DFT results

r²SCAN gives Zn4Ir4Sr3 (space group No. 217) a CIELAB lightness of 84, an a* value of -1, a colour coordinate b* of 12 and a CIELAB chroma C* of 12.
r²SCAN predicts that AlCu4La2Ge3 (space group No. 115) has a CIELAB lightness of 76, an a* value of -1, a colour coordinate b* of 2 and a CIELAB chroma C* of 2.
r2SCAN+rVV10 gives Ga2Th2Te (space group No. 166) a CIELAB lightness of 73, an a* value of 1, a colour coordinate b* of 3 and a CIELAB chroma C* of 4.
r²SCAN predicts that Ti4C3S (space group No. 194) has a CIELAB lightness of 71, an a* value of 4, a colour coordinate b* of -2 and a CIELAB chroma C* of 4.
r²SCAN predicts that InNi2Nb2 (space group No. 127) has a CIELAB lightness of 81, an a* value of -1, a colour coordinate b* of 0.00 and a CIELAB chroma C* of 2.
r²SCAN gives Hf2WPd (space group P4/mmm) a CIELAB lightness of 78, an a* value of -2, a colour coordinate b* of 0.00 and a CIELAB chroma C* of 2.
r²SCAN gives Rh5Ni4 (space group No. 139) a CIELAB lightness of 88, an a* value of -1, a colour coordinate b* of 2 and a CIELAB chroma C* of 2.
r2SCAN+rVV10 gives BiY6As2Te3 (space group No. 12) a CIELAB lightness of 59, an a* value of 1, a colour coordinate b* of -7 and a CIELAB chroma C* of 7.
r²SCAN gives HoSe2 (space group No. 129) a CIELAB lightness of 63, an a* value of 16, a colour coordinate b* of 24 and a CIELAB chroma C* of 29.
r²SCAN gives Ga4PdNi3La2 (space group No. 115) a CIELAB lightness of 79, an a* value of 2, a colour coordinate b* of 6 and a CIELAB chroma C* of 6.
r²SCAN predicts that Rh5ScY2Si2 (space group No. 127) has a CIELAB lightness of 73, an a* value of 4, a colour coordinate b* of 10 and a CIELAB chroma C* of 11.
r²SCAN gives Au2RuSc3 (space group No. 123) a CIELAB lightness of 73, an a* value of 0.00, a colour coordinate b* of 9 and a CIELAB chroma C* of 9.
r2SCAN+rVV10 predicts that SrSn3Se4 (space group Cmmm) has a CIELAB lightness of 74, an a* value of -2, a colour coordinate b* of 0.00 and a CIELAB chroma C* of 2.
r²SCAN predicts that ordered Ba0.5Sr0.5 (space group No. 65) has a CIELAB lightness of 79, an a* value of -2, a colour coordinate b* of 6 and a CIELAB chroma C* of 6.
r²SCAN gives Mo2Zr2C3 (space group No. 12) a CIELAB lightness of 77, an a* value of -1, a colour coordinate b* of 5 and a CIELAB chroma C* of 5.
r²SCAN gives CuFeTi2 (space group No. 225) a CIELAB lightness of 75, an a* value of -5, a colour coordinate b* of -4 and a CIELAB chroma C* of 7.
r²SCAN gives ZnCu3Ge (space group No. 166) a CIELAB lightness of 88, an a* value of 1, a colour coordinate b* of 6 and a CIELAB chroma C* of 6.
r²SCAN gives Pd3Te2 (space group No. 63) a CIELAB lightness of 80, an a* value of 2, a colour coordinate b* of 14 and a CIELAB chroma C* of 14.
r²SCAN gives Sr2Pd2Ge (space group Fdd2) a CIELAB lightness of 77, an a* value of 2, a colour coordinate b* of 9 and a CIELAB chroma C* of 9.
r²SCAN gives Zn6RhLa2 (space group No. 164) a CIELAB lightness of 81, an a* value of -1, a colour coordinate b* of 3 and a CIELAB chroma C* of 3.
r²SCAN gives Ga8Pt2Ni3 (space group No. 65) a CIELAB lightness of 77, an a* value of 4, a colour coordinate b* of 4 and a CIELAB chroma C* of 6.
r²SCAN gives SrNiIn4 (space group Cmcm) a CIELAB lightness of 84, an a* value of 1, a colour coordinate b* of 3 and a CIELAB chroma C* of 3.
r2SCAN+rVV10 predicts that AmFrS2 (space group No. 166) has a CIELAB lightness of 53, an a* value of 0.00, a colour coordinate b* of 5 and a CIELAB chroma C* of 5.
r²SCAN gives Ga2ZnCuSr2 (space group No. 72) a CIELAB lightness of 82, an a* value of 0.00, a colour coordinate b* of 1 and a CIELAB chroma C* of 1.
r²SCAN predicts that GaAuCuPd (space group No. 47) has a CIELAB lightness of 80, an a* value of -2, a colour coordinate b* of 5 and a CIELAB chroma C* of 5.
r²SCAN gives AgMgCa2N (space group No. 123) a CIELAB lightness of 60, an a* value of -6, a colour coordinate b* of -16 and a CIELAB chroma C* of 17.
r²SCAN gives Mg4In5 (space group I4/mmm) a CIELAB lightness of 96, an a* value of 0.00, a colour coordinate b* of 0.00 and a CIELAB chroma C* of 0.00.
r²SCAN predicts that AgMgCaGe2 (space group No. 119) has a CIELAB lightness of 73, an a* value of 0.00, a colour coordinate b* of -2 and a CIELAB chroma C* of 2.
r²SCAN gives Y3Cu7Al2 (space group R-3m) a CIELAB lightness of 82, an a* value of -1, a colour coordinate b* of 18 and a CIELAB chroma C* of 18.
r²SCAN gives Au4Al2Sn (space group R-3m) a CIELAB lightness of 92, an a* value of -2, a colour coordinate b* of 1 and a CIELAB chroma C* of 2.
r²SCAN gives Sc6InBi (space group P4/mmm) a CIELAB lightness of 72, an a* value of 2, a colour coordinate b* of 5 and a CIELAB chroma C* of 5.
r²SCAN gives In3Rh2TiZr2 (space group No. 38) a CIELAB lightness of 79, an a* value of 1, a colour coordinate b* of 3 and a CIELAB chroma C* of 3.